Within r2SCAN, EuNiAs in P6₃/mmc is found to have a magnetic moment of 6.58 μB/formula unit.
ThRhGa in P6̄2m was studied in r2SCAN, where its magnetic moment equals 0.00 μB/formula unit.
Within optB88-vdW, FeCl₂ in R3̄m (remark: other calculations of this phase find no net moment) is found to have a magnetic moment of 4.00 μB/formula unit.
Within r2SCAN+rVV10, CoGa₂VTe₆ in P3m1 (remark: the magnetic order is undecided) is found to have a magnetic moment of 1.04 μB/formula unit.
ErCu₄Be in P6̄m2 was studied in r2SCAN (remark: 4f moments left out), where its magnetic moment equals 0.00 μB/formula unit.
LiMn₃V₂Te₆ in P3̄1m was studied in r2SCAN+rVV10 (remark: the magnetic order is undecided), where its magnetic moment equals 0.00 μB/formula unit.
TaCoAl₂ in I4/mmm was studied in PBEsol (remark: not the ground state), where its magnetic moment equals 0.49 μB/formula unit.
Within r2SCAN, LiTi₃Co₈Si₄ in Pm3̄m (remark: another spin order may be lower) is found to have a magnetic moment of 5.00 μB/formula unit.